Formula	Symmetry	Case	Method	Remark	Result
Zr2Rh2Cu2InAl	P-4m2	-	r2SCAN	-	average volume per atom 16.1 Å3/atom
CGaMo₂ MAX phase	-	at T = 600 K	r2SCAN	-	median mean free path (MFP) of heat-conducting phonons 5.6 nm; median group velocity vg of the heat carriers 2.5 km s⁻¹; median relaxation time τ of the heat carriers 2.6 ps
Li₆MgO₄	P4₂/nmc	-	r²SCAN shifted to the HSE06 gap	-	n∞ 1.62; high-frequency dielectric constant ε∞ 2.63; n(589 nm) 1.64; optical anisotropy Δn in the long-wavelength limit 0.007; Δn at 589 nm 0.008; Abbe number Vd 48
GeBiSe3	R-3	-	r²SCAN+D3(BJ)	-	electron band mass 0.14 m₀
4H-SiC covered by a-LuO₁.₂₉N₀.₁₄	-	-	dielectric-dependent PBE0	a learned potential made the glass	calculated Eg (insulator) 4.171 eV
F₆K₅MnNbO₅Zr	P4̄2₁m	-	PBEsol+U	-	static relative permittivity 28.9
HfN₃Zr₂	P2₁/m	-	rev-vdW-DF2	-	electronic density of states near the Fermi level (within about 0.4 eV) 0.309 states/eV per atom
MnP-type GePt(110) surface	-	7.8 Å thin film	r²SCAN+SOC	-	electronic density of states near the Fermi level (within about 0.2 eV) 0.392 states/eV per atom
Ba2SnS3F2	Pnma	electrons	HSE06 + SOC	-	Seebeck coefficient S at T = 900 K and doping concentration 1e+18 cm⁻³ -646 μV/K; Seebeck coefficient S at T = 900 K and doping concentration 1e+19 cm⁻³ -449 μV/K; Seebeck coefficient S at T = 900 K and doping concentration 1e+20 cm⁻³ -254 μV/K; Seebeck coefficient S at T = 900 K and doping concentration 1e+21 cm⁻³ -80 μV/K
Tl3Sc2VS6	C2/m	-	r²SCAN shifted to the HSE06 gap	-	calculated onset–gap separation (E_onset − E_gap) 0.26 eV; direct absorption onset at α = 10 μm⁻¹ 3.19 eV; α_dir(589 nm) 1.4 per μm; theoretical maximum power conversion efficiency of a 0.5 μm thick solar cell from direct absorption 23.0 %
wolframite-type MnReO4	P2/c	-	r²SCAN+U	-	hull distance 5 meV/atom; D_calc 7.39 g/cm³; formation energy with SOC -1.921 eV atom⁻¹
rhombohedral Al4C3	R-3m	neutral Al vacancy	r²SCAN+rVV10	-	vacancy-induced Δμ_tot 1.12 Bohr magnetons